Computed values

KCd₄P₃ [P4/mmm, no. 123] by DFT (r2SCAN) → enthalpy of formation -0.26 eV per atom